First-principles data

Y2Ir2In [P4/mbm] by PBE -> volume of the conventional unit cell 217.7 Å³, number of atoms in the cell 10
Ba4ZnAu [P4/mmm] by vdW-DF3-opt1 -> unit-cell volume (6 atoms) 244.3 Å³, volume per atom 40.71 Å³